Calculated properties

We ran HSE06 on the (001) RbSb surface [P2<sub>1</sub>2<sub>1</sub>2<sub>1</sub>, #19] (19.1 Å film) and found that its surface EA is 1.20 eV.